DFT results

LiBaInAs2 (space group I-4m2)
functional: HSEsol
conventional cell volume (Z = 2): 243.0 Å³
volume per atom: 24.30 Å³

HfZrS2Te2 (space group C2/m)
functional: r2SCAN+D3(BJ)
unit cell volume: 329.7 Å³
number of formula units Z: 2

Sc2CAs (space group P63/mmc)
functional: LAK
unit-cell volume (8 atoms): 133.8 Å³

ordered MoSSe0.5Te0.5 (space group Pm)
functional: SevenNet-0+D3(BJ) (machine-learned potential)
volume of the unit cell: 240.2 Å³
number of atoms in the cell: 12
volume per atom: 20.01 Å³

Bi2CdGeO6 (space group Cc)
functional: HSE06
cell volume: 618.8 Å³
number of atoms in the cell: 40

LaRuRhSiP (space group C2)
functional: SOGGA
volume of the unit cell: 165.3 Å³
number of atoms in the cell: 10

Y5RuCu4 (space group P4/mmm)
functional: r²SCAN
volume of the conventional unit cell: 205.3 Å³
number of formula units Z: 1

CuHgBeGaTe4 (space group I-4)
functional: r²SCAN
cell volume (16 atoms): 445.8 Å³

scheelite-type PbWO4 (space group I41/a)
functional: r²SCAN
unit-cell volume: 361.4 Å³
number of atoms in the cell: 24

Ti3NbPd2 (space group P4/mmm)
functional: GGA-PBEsol
cell volume: 94.37 Å³
number of formula units Z: 1

ZrNi5Ag2 (space group I4/mmm)
functional: EAM (force field)
unit cell volume: 221.4 Å³
number of formula units Z: 2

double perovskite La2NiPtO6
functional: r2SCAN+rVV10
unit cell volume: 246.0 Å³
number of formula units Z: 2